Task: estimate the r2SCAN meta-GGA result for Pr2Ni (C2/m) (spin-orbit: if heavy).
Answer: ρph(300 K) along the best-conducting direction (r2SCAN, SOC-corrected where applicable) 133.93 μΩ-cm, ρ_max/ρ_min over directions (r2SCAN, SOC-corrected where applicable) 1.41, r2SCAN Ziman electron-phonon resistivity at 77 K, SOC-corrected where applicable 34.17 μΩ-cm, relative increase in electron-phonon resistivity with temperature at 300 K in r²SCAN (spin-orbit correction included, if any) 0.341 % per K, Drude relaxation time at 300 K (r2SCAN, with any spin-orbit correction) 4.8 fs and ωp (r2SCAN + SOC correction, if any) 2.58 eV

Task: estimate the r2SCAN meta-GGA result for AlNi2Ge3 (No. 115) (spin-orbit: if heavy).
Answer: ρph(300 K) along the best-conducting direction (r2SCAN, SOC-corrected where applicable) 10.67 μΩ-cm, ρ_max/ρ_min over directions (r2SCAN, SOC-corrected where applicable) 1.31, r2SCAN Ziman electron-phonon resistivity at 77 K, SOC-corrected where applicable 1.61 μΩ-cm, relative increase in electron-phonon resistivity with temperature at 300 K in r²SCAN (spin-orbit correction included, if any) 0.371 % per K, Drude relaxation time at 300 K (r2SCAN, with any spin-orbit correction) 12.6 fs and ωp (r2SCAN + SOC correction, if any) 5.79 eV